{"formula": "FeB2", "sg": "Pnma", "case": "element: Fe", "xc": "r²SCAN, contact part", "contact hyperfine field at Fe [T]": 0.00}